{"formula": "Zr2CN", "sg": "P3m1", "xc": "PET-OMAD-S (machine-learned potential)", "conventional cell volume [Å³]": 147.1, "number of atoms in the cell": 12}